Computed values

Within r²SCAN, In3HfF7 (Cm) is found to have a r2SCAN gap without the coupling of 2.66 eV.

Within r²SCAN, Mg4STe3 (Amm2) is found to have a calculated band gap of 2.2 eV.

AgMg2InSe4 (Cm) was studied in r2SCAN+rVV10 and r2SCAN, where its electron Frohlich coupling equals 0.536, its electron polaron binding equals 14 meV, its electron polaron mass equals 0.16 m_e and its mean longitudinal polar phonon equals 26 meV.

ZnMg30CuO32 (Pmmm, #47) was studied in r2SCAN+U, where its energy above hull equals 9 meV/atom and its density equals 3.82 g/cm³.

Within PBEsol+D3, SrAl2P2 (P63/mmc) is found to have an elastic constant C44 of 41.81 GPa, a Poisson's ratio (Hill average) of 0.236, a longitudinal speed of sound in a polycrystal of 6.482 km/s, a transverse speed of sound in a polycrystal of 3.812 km/s and an elastic Debye temperature of 448.6 K.

Within PET-OMat-S (machine-learned potential), CoNi6Si7 (P4/mmm, #123) is found to have a volume of 11 Å³/atom.

TbSeO3Cl (Pnma, #62) was studied in r2SCAN shifted to the HSE06 gap (remark: 4f levels left out), where its onset of direct absorption at 1 per μm equals 6.12 eV, its calculated onset above band gap equals 0.08 eV, its onset of direct absorption at 10 per μm equals 6.14 eV, its direct absorption at 589 nm equals 0.00 per μm and its efficiency of an ideal solar cell 0.5 μm thick by direct absorption equals 0.0 %.

Within PET-OMat-S (machine-learned potential), GaTi4GeN2 (P-6m2, #187) is found to have a lowest optical phonon at the zone centre (negative if imaginary) of 95.97 cm⁻¹.